Computed values

Task: estimate the r2SCAN result for TiPt8 [I4/mmm] (remark: without LO-TO splitting).
Answer: maximum zone-center phonon frequency (no LO-TO splitting) 218 cm^-1

Q: What does r2SCAN give for ordered Ca₂SiSe₃.₅S₀.₅ [Pm, no. 6] (+0.8% isotropic strain within the (100) plane) (remark: without LO-TO splitting)?
A: The maximum zone-center phonon frequency (no LO-TO splitting) is 480 cm^-1.

Task: estimate the r2SCAN result for Na2CdSnSe4 [I-4] (remark: without LO-TO splitting).
Answer: maximum zone-center phonon frequency (no LO-TO splitting) 235 cm^-1

Q: What does PBEsol give for MnRh2Al3 [P4/mmm] (remark: without LO-TO splitting)?
A: The maximum zone-center phonon frequency (no LO-TO splitting) is 409 cm^-1.

Task: estimate the r2SCAN result for In₆N₃PAs₂ [P31m, no. 157] (external pressure of 8 GPa) (remark: without LO-TO splitting).
Answer: maximum zone-center phonon frequency (no LO-TO splitting) 540 cm^-1

Task: estimate the r2SCAN+D3(BJ) result for the hafnium tin sulfide HfSn₂S₆ [R3̄, no. 148] (external pressure of 2 GPa) (remark: without LO-TO splitting).
Answer: maximum zone-center phonon frequency (no LO-TO splitting) 341 cm^-1

Q: What does r2SCAN give for MgAgAs-type ErPtSb (remark: without LO-TO splitting)?
A: The maximum zone-center phonon frequency (no LO-TO splitting) is 150 cm^-1.

Q: What does PBEsol give for Hg₂ZnSeTe₂ [Imm2, no. 44] (uniaxially strained by -3.6% along [100]) (remark: without LO-TO splitting)?
A: The maximum zone-center phonon frequency (no LO-TO splitting) is 187 cm^-1.

Q: What does r2SCAN give for LaTeF [P63/mmc] (remark: without LO-TO splitting)?
A: The maximum zone-center phonon frequency (no LO-TO splitting) is 254 cm^-1.

Q: What does PBEsol give for the Hf-Mo-Cu compound HfMoCu [P4/nmm, no. 129] (remark: without LO-TO splitting)?
A: The maximum zone-center phonon frequency (no LO-TO splitting) is 278 cm^-1.

Q: What does PET-OMat-S (machine-learned potential) give for ordered LaNiSn₀.₅Si₀.₅As [P4mm, no. 99] (remark: without LO-TO splitting)?
A: The maximum zone-center phonon frequency (no LO-TO splitting) is 363 cm^-1.

Q: What does r2SCAN give for Ta2W2Mo [I4mm] (remark: without LO-TO splitting)?
A: The maximum zone-center phonon frequency (no LO-TO splitting) is 248 cm^-1.

Q: What does r2SCAN give for Rb2ThBr2I4 [C2/m] (on the lattice of Cs2ThBr2I4) (remark: without LO-TO splitting)?
A: The maximum zone-center phonon frequency (no LO-TO splitting) is 185 cm^-1.

Q: What does PET-MAD-S 1.6 (machine-learned potential) give for the strontium palladium hydride Sr₂PdH₄ [I4/mmm, no. 139] (at the lattice parameters of Ca₂PdH₄) (remark: without LO-TO splitting)?
A: The maximum zone-center phonon frequency (no LO-TO splitting) is 1817 cm^-1.

Q: What does HSE06 give for L12 TaIr₃ (remark: without LO-TO splitting)?
A: The maximum zone-center phonon frequency (no LO-TO splitting) is 188 cm^-1.

Task: estimate the PBEsol result for Cu₂ZnSiSSe₃ [Cm, no. 8] (remark: without LO-TO splitting).
Answer: maximum zone-center phonon frequency (no LO-TO splitting) 448 cm^-1

Q: What does r2SCAN give for the scandium aluminum oxide Sc₃AlO₆ [R3̄, no. 148] (remark: without LO-TO splitting)?
A: The maximum zone-center phonon frequency (no LO-TO splitting) is 708 cm^-1.

Task: estimate the PBEsol result for the Os-Au compound Os₄Au₅ [I4/mmm, no. 139] (remark: without LO-TO splitting).
Answer: maximum zone-center phonon frequency (no LO-TO splitting) 235 cm^-1

Q: What does r2SCAN give for the scandium sulfide ScS [P6̄m2, no. 187] (remark: without LO-TO splitting)?
A: The maximum zone-center phonon frequency (no LO-TO splitting) is 309 cm^-1.

Q: What does PET-MAD-S 1.6 (machine-learned potential) give for the Rh-Pt-Cu compound Rh₂PtCu₃ [Amm2, no. 38] (+2.25% [100]/[010] shear strain) (remark: without LO-TO splitting)?
A: The maximum zone-center phonon frequency (no LO-TO splitting) is 237 cm^-1.

Task: estimate the r2SCAN result for Cd2B2O5 [P-1] (remark: without LO-TO splitting).
Answer: maximum zone-center phonon frequency (no LO-TO splitting) 1418 cm^-1

Q: What does PET-OMat-S (machine-learned potential) give for the Zr-Pd-Zn-Al compound Zr₂Pd₄ZnAl [P3̄m1, no. 164] (remark: without LO-TO splitting)?
A: The maximum zone-center phonon frequency (no LO-TO splitting) is 304 cm^-1.

Task: estimate the SevenNet-l3i5+D3(BJ) (machine-learned potential) result for MgS₂C₂O₆F₆ [R3̄, no. 148] (remark: without LO-TO splitting).
Answer: maximum zone-center phonon frequency (no LO-TO splitting) 1182 cm^-1

Q: What does r2SCAN give for ordered Sr₀.₅Ca₀.₅Mn₂Ge₂ [Cmmm, no. 65] (remark: without LO-TO splitting)?
A: The maximum zone-center phonon frequency (no LO-TO splitting) is 244 cm^-1.

Task: estimate the r2SCAN result for In4GaN3As2 [R3m] (remark: without LO-TO splitting).
Answer: maximum zone-center phonon frequency (no LO-TO splitting) 539 cm^-1

Task: estimate the MACE-MPA-0 (machine-learned potential) result for the hafnium iridium silicide HfIrSi [Pnma, no. 62] (remark: without LO-TO splitting).
Answer: maximum zone-center phonon frequency (no LO-TO splitting) 359 cm^-1

Q: What does r2SCAN give for Li2CdSnS4 [Pmn21] (remark: without LO-TO splitting)?
A: The maximum zone-center phonon frequency (no LO-TO splitting) is 396 cm^-1.

Task: estimate the PBEsol result for AlB2-type ZrB2 [P6/mmm] (+3% shear strain between [0001] and [1-100]) (remark: without LO-TO splitting).
Answer: maximum zone-center phonon frequency (no LO-TO splitting) 786 cm^-1

Task: estimate the HSE06 result for the zirconium copper germanide Zr₂CuGe [P4/mmm, no. 123] (remark: without LO-TO splitting).
Answer: maximum zone-center phonon frequency (no LO-TO splitting) 262 cm^-1

Q: What does SG4 give for Cd₃SbI₃ [Pm, no. 6] (remark: without LO-TO splitting)?
A: The maximum zone-center phonon frequency (no LO-TO splitting) is 199 cm^-1.

Task: estimate the r2SCAN result for the yttrium copper silicide YCuSi [P6₃/mmc, no. 194] (remark: without LO-TO splitting).
Answer: maximum zone-center phonon frequency (no LO-TO splitting) 333 cm^-1

Task: estimate the r2SCAN result for the Yb-Cd compound YbCd₂ [P6₃/mmc, no. 194] (remark: without LO-TO splitting).
Answer: maximum zone-center phonon frequency (no LO-TO splitting) 176 cm^-1